Q: What does r2SCAN meta-GGA give for LaCu2Ga5 in #71?
A: The stiffness matrix element C11 is 139 GPa, the stiffness matrix element C12 is 60.7 GPa, the stiffness matrix element C13 is 48.5 GPa, the stiffness matrix element C22 is 189 GPa, the stiffness matrix element C23 is 53.7 GPa and the stiffness matrix element C33 is 149 GPa.